Task: estimate the r²SCAN+rVV10 result for La4SiSe2S in P2/m, No. 10.
Answer: interband ε_2 at 0.5 eV 13, interband ε_2 at 0.75 eV 5.0, interband ε_2 at 1 eV 2.8, interband ε_2 at 1.25 eV 3.1, interband ε_2 at 1.5 eV 5.1 and interband ε_2 at 2 eV 5.9

Task: estimate the r²SCAN result for Ag6AlSn in P4/mmm, No. 123.
Answer: interband ε_2 at 0.5 eV 68, interband ε_2 at 0.75 eV 33, interband ε_2 at 1 eV 31, interband ε_2 at 1.25 eV 29, interband ε_2 at 1.5 eV 14 and interband ε_2 at 2 eV 6.0

Q: What does r²SCAN+rVV10 give for BaSrRhP in Amm2, No. 38?
A: The interband ε_2 at 3 eV is 10 and the interband ε_2 at 5 eV is 6.5.

Task: estimate the r²SCAN result for Y3Ir2PdIn2Sn in Amm2, No. 38.
Answer: interband ε_2 at 3 eV 14 and interband ε_2 at 5 eV 7.3